Computed values

* LuIn2 [Cmmm], (010) face: r2SCAN (remark: on (010), with the saddle 0.23 eV below the gas) r2SCAN activation energy for H2O dissociation from the gas phase 0.00 eV